Task: estimate the r2SCAN+rVV10 with HSE06 band edges result for BiOI(001)/BaSnO3(100), fit 3.
Answer: valence-band edge of BiOI above that of BaSnO3 -0.338 eV and conduction-band edge of BiOI above that of BaSnO3 -0.911 eV

Task: estimate the r2SCAN+rVV10 with HSE06 band edges result for I4/mmm CaO2(001) on Pa-3 MgSe2(100).
Answer: valence-band edge of CaO2 above that of MgSe2 -0.47 eV and conduction-band edge of CaO2 above that of MgSe2 1.97 eV

Q: What does r2SCAN+rVV10 with HSE06 band edges give for InN(0001)A/BaNiF6(11-20)?
A: The valence-band edge of InN above that of BaNiF6 is 2.71 eV and the conduction-band edge of InN above that of BaNiF6 is -0.586 eV.

Q: What does r2SCAN+rVV10 with HSE06 band edges give for tetragonal GeO2(100)/BeSe(110)?
A: The valence-band edge of GeO2 above that of BeSe is -2.96 eV and the conduction-band edge of GeO2 above that of BeSe is -2.55 eV.